DFT results

When AlSb (F-43m) is calculated with PBE, the cell volume V is 243.2 Å³, the number of formula units Z is 4 and the volume per atom is 30.41 Å³.

When Tl3PbNbO5 (Cm, monoclinic) is calculated with r2SCAN+rVV10, the cell volume V (Z = 2) is 348.4 Å³.

We ran r2SCAN on CuPaO4 (I4/mcm, tetragonal) and found that its cell volume V (Z = 4) is 278.9 Å³.

We ran r2SCAN on LaScSe2S (Pnma, orthorhombic) and found that its cell volume V (20 atoms) is 497.0 Å³.

When Al3BP4 (P-43m) is calculated with PBEsol, the cell volume V (Z = 1) is 144.0 Å³.

We ran PBEsol on AgInAsCl (P3m1, trigonal) and found that its cell volume V is 109.3 Å³, its number of formula units Z is 1 and its volume per atom is 27.33 Å³.

When Y3Pd2Ga (P4/mmm, tetragonal) is calculated with optPBE-vdW, the cell volume V is 133.6 Å³ and the number of formula units Z is 1.

We ran PBEsol on Pd2AuCu3 (P4/mmm, tetragonal) and found that its cell volume V is 80.15 Å³ and its number of formula units Z is 1.

When ordered Cs0.75Rb1.25Te (Pm, monoclinic) is calculated with PBEsol, the cell volume V is 566.4 Å³ and the number of atoms in the cell is 12.

When Mg2Si (Fm-3m, cubic) is calculated with SevenNet-0 (machine-learned potential), the cell volume V (Z = 4) is 257.6 Å³.

We ran OFR2 on Ni3PtSi8 (Pm-3m, cubic) and found that its cell volume V (12 atoms) is 165.5 Å³.

When hcp Mg (P63/mmc, hexagonal) is calculated with PBEsol, the cell volume V (2 atoms) is 44.99 Å³.